r2SCAN with HSE06 band edges predicts that Tb_Ca in fluorite CaF₂ (at the chemical potential limit most favorable to the defect) (remark: further charges may be stable) has a midgap formation energy of -2.59 eV.

r2SCAN+rVV10 with HSE06 band edges gives V_Ca in tetragonal Ca₂Sb (I4/mmm) (4c site at fractional coordinates (0, 0.5, 0), growth optimized for forming this defect) (remark: further charges may be stable) a midgap formation energy of 0.92 eV.

r2SCAN+rVV10 with HSE06 band edges gives S_Cl in monoclinic NbSeCl₃ (P2/c) (4g position, fractional coordinates 0.25, 0.05, 0.8, growth environment where the defect forms most readily) a midgap formation energy of 0.77 eV.

r2SCAN+rVV10 with HSE06 band edges predicts that S_Se in monoclinic Sr₂Ge₂Se₅ (P2₁/c) (site 4e, (x, y, z) = (0.32, 0.51, 0.29), μ limit with the lowest defect E_form) (remark: further charges may be stable) has a midgap formation energy of 0.00 eV.

r2SCAN+rVV10 with HSE06 band edges predicts that Li_Zn in tetragonal MgZnSn₂As₄ (I-4) (at the chemical potential limit most favorable to the defect) has a midgap formation energy of 0.43 eV.

r2SCAN+rVV10 with HSE06 band edges predicts that Mg_Sc in rhombohedral ScI₃ (R-3) (at the chemical potential limit most favorable to the defect) (remark: further charges may be stable) has a midgap formation energy of 0.88 eV.

r2SCAN with HSE06 band edges gives La on Ca's site in CaGeO3 perovskite (Pnma) (in the growth that favours it most) (remark: further charges may be stable) a midgap formation energy of -0.87 eV.

r2SCAN+rVV10 with HSE06 band edges predicts that V on Zn's site in SrZn2Sb2 (P-3m1) (in the growth that favours it most) (remark: further charges may be stable) has a midgap formation energy of 0.64 eV.

r2SCAN with HSE06 band edges predicts that V_P in orthorhombic Cd₂GeP₄ (Pnma) (4c site at fractional coordinates (0.1, 0.25, 0.96), growth optimized for forming this defect) has a midgap formation energy of 1.53 eV.

r2SCAN+rVV10 with HSE06 band edges predicts that Fe_Cd in cubic ordered Hg₀.₂₅Cd₀.₇₅Te (P-43m) (at the chemical potential limit most favorable to the defect) has a midgap formation energy of 0.47 eV.

r2SCAN+rVV10 with HSE06 band edges predicts that Sb on Sn's site in Sn3TeSe8 (R-3m) (in the growth that favours it most) has a midgap formation energy of 0.22 eV.

r2SCAN with HSE06 band edges predicts that Hᵢ in tetragonal Ag₂MgSnS₄ (P-42m) (at the chemical potential limit most favorable to the defect) (remark: further charges may be stable) has a midgap formation energy of 1.10 eV.

r2SCAN with HSE06 band edges gives Al_C in orthorhombic MgB₂C₂ (Cmce) (16g position, fractional coordinates 0.12, 0.17, 0.22, growth environment where the defect forms most readily) (remark: further charges may be stable) a midgap formation energy of 5.30 eV.

r2SCAN+rVV10 with HSE06 band edges predicts that Te_Sb in rhombohedral SrLaSbTe (R3m) (at the chemical potential limit most favorable to the defect) has a midgap formation energy of -0.38 eV.

r2SCAN with HSE06 band edges gives Cl_S in orthorhombic CaSc₂S₄ (Pnma) (4c site at fractional coordinates (0.47, 0.25, 0.28), growth optimized for forming this defect) a midgap formation energy of -0.28 eV.

r2SCAN with HSE06 band edges predicts that Li on Mg's site in chalcopyrite MgSiP2 (I-42d) (in the growth that favours it most) (remark: further charges may be stable) has a midgap formation energy of 0.65 eV.

r2SCAN with HSE06 band edges gives Si_As in orthorhombic Mg₂AsN₃ (Cmc2₁) (in equilibrium with the competing phases the host would decompose into) (remark: further charges may be stable) a midgap formation energy of 0.48 eV.

r2SCAN with HSE06 band edges predicts that Li on Ca's site in Ca3Ga2P4 (C2/c) (site 8f at 0.12 0.37 0.98, in the growth that favours it most) has a midgap formation energy of 0.23 eV.

r2SCAN+rVV10 with HSE06 band edges predicts that Br vacancy in C12H12Br2CdN2O2 (P-1) (in equilibrium with the phases into which the crystal would decompose) (remark: further charges may be stable) has a midgap formation energy of 0.51 eV.

r2SCAN with HSE06 band edges predicts that V_Ga in orthorhombic ordered Ga₀.₂₅Al₀.₇₅N (Pmn2₁) (at the chemical potential limit most favorable to the defect) has a midgap formation energy of 6.56 eV.

r2SCAN+rVV10 with HSE06 band edges predicts that As on Se's site in orthorhombic Sb2Se3 (Pnma) (site 4c at 0.37 0.25 0.55, in the growth that favours it most) has a midgap formation energy of 0.50 eV.

r2SCAN with HSE06 band edges predicts that Si_Al in cubic AlN (F-43m) (at the chemical potential limit most favorable to the defect) has a midgap formation energy of -0.98 eV.

r2SCAN with HSE06 band edges gives O_Bi in tetragonal Ti₂Ni₂AlBi (I-42d) (at the chemical potential limit most favorable to the defect) a midgap formation energy of 5.31 eV.

r2SCAN with HSE06 band edges predicts that In_Si in alpha-Si₃N₄ (6c site at fractional coordinates (0.08, 0.51, 0), growth optimized for forming this defect) (remark: further charges may be stable) has a midgap formation energy of 2.46 eV.

r2SCAN with HSE06 band edges predicts that Ni on Ca's site in SrCa2O3 (P-3m1) (in the growth that favours it most) has a midgap formation energy of 1.23 eV.

r2SCAN with HSE06 band edges predicts that Al_Si in triclinic Ru₃Al₂Si₃ (P-1) (2i, frac. coords. 0.46 0.58 0.65, growth conditions minimizing the defect's E_form) has a midgap formation energy of -0.12 eV.

r2SCAN+rVV10 with HSE06 band edges predicts that Ni on Ge's site in K2GeAs2 (Ibam) (in the growth that favours it most) has a midgap formation energy of 1.21 eV.

r2SCAN+rVV10 with HSE06 band edges predicts that F_Se in monoclinic KAgHfTe₂Se (P2₁/m) (at the chemical potential limit most favorable to the defect) has a midgap formation energy of 1.47 eV.

r2SCAN with HSE06 band edges gives V_Cu in monoclinic Cu₂MgSiTeSe₃ (Cm) (at the chemical potential limit most favorable to the defect) a midgap formation energy of 0.00 eV.

r2SCAN+rVV10 with HSE06 band edges predicts that Na_Mo in molybdenite (MoS₂) (P6₃/mmc) (at the chemical potential limit most favorable to the defect) (remark: further charges may be stable) has a midgap formation energy of 4.18 eV.

r2SCAN with HSE06 band edges gives V_O in monoclinic Bi₂O₃ (site 4e, (x, y, z) = (0.28, 0.2, 0.21), μ limit with the lowest defect E_form) (remark: further charges may be stable) a midgap formation energy of 0.61 eV.

r2SCAN+rVV10 with HSE06 band edges predicts that V_Hg in stannite Cu₂HgSnTe₄ (at the chemical potential limit most favorable to the defect) (remark: further charges may be stable) has a midgap formation energy of 0.96 eV.